DFT results

Calculations on monoclinic C2P2O6Te2 (C2/c, monoclinic) (under 6 GPa) with LDA yield an average electron effective mass of 0.65 m_e.
With r2SCAN+rVV10, we obtain for monoclinic Tl3La2HoS6 (C2/m, monoclinic) an average electron effective mass of 0.96 m_e.
With PBEsol, we obtain for orthorhombic CaCd2ZnO4 (Imma, orthorhombic) an average electron effective mass of 0.23 m_e.
With r²SCAN, we obtain for Sr2CmNbO6 (P21/c) an average electron effective mass of 1.20 m_e.
With r²SCAN, we obtain for LiNpVO6 (P-1) an average electron effective mass of 5.90 m_e.
Calculations on Bi2SO6 (C2/c) with r²SCAN yield an average electron effective mass of 0.55 m_e.
With TASK, we obtain for monoclinic MgSbS2Br (C2/m, monoclinic) (remark: doubtful) an average electron effective mass of 0.54 m_e.
With BEEF-vdW, we obtain for Cs2SrClI3 (Immm) an average electron effective mass of 0.38 m_e.